Calculated properties

rhombohedral Te2O3F3 (R-3) by r²SCAN+rVV10 -> single-layer ionization energy (IE) 7.55 eV, depth of the monolayer conduction band minimum below the vacuum level 4.11 eV, layer thickness between outermost atomic planes 3.08 Å, single-layer strain on separation from the parent crystal 1.0 %, center-to-center distance between adjacent layers in the bulk 5.06 Å, shortest interlayer contact distance d_min 2.75 Å
GdInI6 (C2) by r²SCAN+rVV10 -> single-layer ionization energy (IE) 6.72 eV, depth of the monolayer conduction band minimum below the vacuum level 4.63 eV, monolayer total magnetic moment 7 μB per formula unit, layer thickness between outermost atomic planes 3.47 Å, center-to-center distance between adjacent layers in the bulk 6.94 Å, shortest interlayer contact distance d_min 4.22 Å